Calculated properties

C54 TiGe₂ (space group #70) by MACE-MPA-0 (machine-learned potential) → cell volume 385.1 Å³, number of atoms in the cell 24
Pt₂NiCu₉ (space group #123) by DFT-LDA → cell volume V (Z = 1) 139.2 Å³